Task: estimate the r2SCAN meta-GGA result for Ba3SrNb2O9 (space group P6_3/m).
Answer: isochoric heat capacity (50 K) 86 J/(mol K), isochoric heat capacity (100 K) 168 J/(mol K), isochoric heat capacity (200 K) 262 J/(mol K), isochoric heat capacity (298 K) 308 J/(mol K), isochoric heat capacity (600 K) 354 J/(mol K) and isochoric heat capacity (1000 K) 366 J/(mol K)

Task: estimate the r2SCAN+rVV10 result for a-La2O3-Al2O3-TiO2-Nb2O5 (19.8 mol% Al2O3, 19.8 mol% TiO2 and 7.2 mol% Nb2O5, balance La2O3) (remark: a learned potential made the glass).
Answer: vibrational entropy at 300 K 2.65 k_B per atom and zero-point energy 63.5 meV/atom

Q: What does r2SCAN meta-GGA give for Ba2AuN2 (space group C2/c)?
A: The vibrational entropy (50 K) is 43.5 J/(mol K), the vibrational entropy (100 K) is 90.0 J/(mol K), the vibrational entropy (200 K) is 153.5 J/(mol K), the vibrational entropy (298 K) is 196.0 J/(mol K), the vibrational entropy (600 K) is 276.0 J/(mol K) and the vibrational entropy (1000 K) is 337.5 J/(mol K).

Q: What does PBEsol+DMFT give for Mg4Co (001) (space group C2/c) (t_film = 3.9 Å)?
A: The electronic heat capacity coefficient γ is 12.375 mJ/(mol K²).

Q: What does r2SCAN+rVV10 give for Ba2ScAlSe5 (space group Cmc2_1)?
A: The isochoric heat capacity (50 K) is 86.4 J/(mol K), the isochoric heat capacity (100 K) is 156.6 J/(mol K), the isochoric heat capacity (200 K) is 200.7 J/(mol K), the isochoric heat capacity (298 K) is 212.4 J/(mol K), the isochoric heat capacity (600 K) is 221.4 J/(mol K) and the isochoric heat capacity (1000 K) is 223.2 J/(mol K).

Q: What does r2SCAN meta-GGA give for thiospinel CuIr2S4 (space group Fd-3m)?
A: The heat capacity at constant pressure at 300 K is 159.6 J/(mol K), the specific heat at 300 K is 0.277 J/(g K) and the electrons part of heat capacity is 2.8 J/(mol K).

Q: What does r2SCAN+rVV10 give for a-Bi2O3-PbO-ZrO2 (33.3 mol% Bi2O3 and 18.7 mol% ZrO2, balance PbO) (remark: a learned potential made the glass; the cells have voids)?
A: The vibrational entropy at 300 K is 3.62 k_B per atom and the zero-point energy is 48.2 meV/atom.

Q: What does r2SCAN meta-GGA give for Rh3Zn2Ga (space group Cmmm)?
A: The energy above hull is 1 meV/atom, the cohesive energy is 4.29 eV/atom, the states at Fermi level is 0.32 per eV per atom, the unenhanced Sommerfeld coefficient is 4.56 mJ/(mol K²) and the density is 10.57 g/cm³.

Task: estimate the PBEsol+DMFT result for CoPt2Pd2 (space group I4/mmm).
Answer: electronic heat capacity coefficient γ 57.95 mJ/(mol K²)

Task: estimate the DFT (PBEsol) result for ScPtAs (space group F-43m).
Answer: lowest optical phonon at the zone centre (negative if imaginary) 159.2 cm⁻¹, mean linear thermal expansion coefficient at 300 K 9.110 10⁻⁶/K, mean Grüneisen parameter at 300 K 1.745, heat capacity at constant pressure at 300 K 71.16 J/(mol K) and entropy at 298.15 K 99.87 J/(mol K)

Q: What does PBEsol+DMFT give for WRh3 (space group Pm-3m)?
A: The electronic heat capacity coefficient γ is 8.224 mJ/(mol K²).

Q: What does r2SCAN meta-GGA give for PaPdPN (space group P4/nmm)?
A: The energy above hull is 3 meV/atom, the cohesive energy is 6.03 eV/atom, the states at Fermi level is 0.96 per eV per atom, the unenhanced Sommerfeld coefficient is 9.04 mJ/(mol K²), the density is 10.16 g/cm³ and the formation energy with spin-orbit coupling is -1.386 eV/atom.